According to DFT-PBE, La5Zn14 (Cmmm) has a volume of the unit cell of 830.3 Å³ and a number of atoms in the cell of 38.
At the DFT (r2SCAN) level, Si3B4 (P-1) shows a volume of the unit cell (42 atoms) of 539.3 Å³ and a volume per atom of 12.84 Å³.
At the DFT (r2SCAN) level, ordered Au2Ga0.5Al0.5 (P21/c, #14) shows a cell volume of 210.7 Å³ and a number of atoms in the cell of 12.
At the optB88-vdW level, hexagonal Ge2Sb2Te5 (P-3m1) shows a unit cell volume of 286.3 Å³, a number of atoms in the cell of 9 and a volume per atom of 31.81 Å³.
According to r2SCAN+rVV10, Sn3Sb4 (R-3m, #166) has a unit cell volume (hexagonal axes, 42 atoms) of 1227 Å³.
According to DFT (r2SCAN), AuNiTi (I4mm, #107) has a unit cell volume (6 atoms) of 86.70 Å³.
At the r2SCAN+SOC level, Ga3Cu2Ca (P6/mmm, #191) shows a cell volume of 99.21 Å³ and a number of formula units Z of 1.
At the DFT (r2SCAN) level, Cd3SnTe4 (I-42m, #121) shows a volume of the conventional unit cell of 606.8 Å³ and a number of atoms in the cell of 16.
At the PET-OMAD-S+D3(BJ) (machine-learned potential) level, HfSSe (P3m1) shows a cell volume V (Z = 1) of 64.14 Å³ and a volume per atom of 21.38 Å³.
At the PET-OMat-S (machine-learned potential) level, InMn2Ge (P4/mmm, #123) shows a unit cell volume (4 atoms) of 60.89 Å³ and a volume per atom of 15.22 Å³.
At the MACE-MPA-0 (machine-learned potential) level, Sb6WO12 (R-3) shows a unit cell volume (hexagonal axes) of 1000 Å³ and a number of formula units Z of 3.
According to GFN1-xTB (tight binding), Al5P3As2 (R3m) has a volume of the conventional unit cell (hexagonal axes, 30 atoms) of 643.6 Å³.
At the DFT (r2SCAN) level, RhRu2O6 (P21/c) shows a volume of the conventional unit cell of 187.9 Å³ and a number of formula units Z of 2.
According to PET-OMAD-S+D3(BJ) (machine-learned potential), SnTiBa2O6 (Fm-3m, #225) has a conventional cell volume (Z = 4) of 520.8 Å³ and a volume per atom of 13.02 Å³.
At the rSCAN level, Ta3BiN4O4 (Cm) shows a volume of the conventional unit cell (Z = 2) of 340.6 Å³.
According to DFT-PBEsol, Hf4Sc2FeSb2 (Amm2) has a unit cell volume of 363.0 Å³, a number of atoms in the cell of 18 and a volume per atom of 20.17 Å³.
At the DFT (r2SCAN) level, Ra3BaSrO9 (P4/nmm, #129) shows a unit cell volume of 497.0 Å³ and a number of formula units Z of 2.
According to DFT (LDA), RbH (R3m) has a unit cell volume (hexagonal axes, 12 atoms) of 289.3 Å³.
At the r2SCAN+rVV10 level, SrCsSb (P4/nmm, #129) shows a volume of the conventional unit cell of 283.0 Å³ and a number of formula units Z of 2.
At the DFT-PBEsol level, DyRu2BP (Cmcm) shows a conventional cell volume of 293.0 Å³ and a number of atoms in the cell of 20.
According to DFT-PBEsol, T-phase BFO (P4mm, #99) (remark: not the ground state) has a conventional cell volume (Z = 1) of 65.28 Å³.
At the DFT (r2SCAN) level, Pt2TiSc (P21/m, #11) shows a unit cell volume of 138.6 Å³ and a number of atoms in the cell of 8.
At the DFT (r2SCAN) level, La16Pd31B32C16Sb (I-42m) shows a cell volume of 2600 Å³, a number of formula units Z of 2 and a volume per atom of 13.54 Å³.
At the DFT-PBEsol level, Hg4Ba2Si3GeO14 (Pm, #6) shows a conventional cell volume of 363.5 Å³ and a number of atoms in the cell of 24.
According to SevenNet-l3i5 (machine-learned potential), Ag12In3Sn (P4/mmm) has a volume of the conventional unit cell (16 atoms) of 307.6 Å³.
At the PET-OMat-S (machine-learned potential) level, Nb4KO5F (P4/mmm, #123) shows a unit-cell volume of 150.5 Å³ and a number of atoms in the cell of 11.
At the SevenNet-0 (machine-learned potential) level, YAlO3 (Imma) shows a unit cell volume (Z = 4) of 208.8 Å³ and a volume per atom of 10.44 Å³.
At the DFT (r2SCAN) level, In26WLiP26 (Cm, #8) shows a cell volume of 2752 Å³ and a number of atoms in the cell of 108.
At the DFT-PBEsol level, AgVO3 (R-3) shows a unit cell volume (hexagonal axes, Z = 6) of 348.1 Å³.
According to DFT (r2SCAN), Lu5Se4P (I4/mmm, #139) has a unit cell volume (Z = 2) of 438.8 Å³.
At the PET-OMat-S (machine-learned potential) level, Co2FeCr (C2/m, #12) shows a unit cell volume (16 atoms) of 175.1 Å³.
According to HISS+SOC, RbCs3F8 (Immm, #71) has a cell volume of 493.6 Å³ and a number of formula units Z of 2.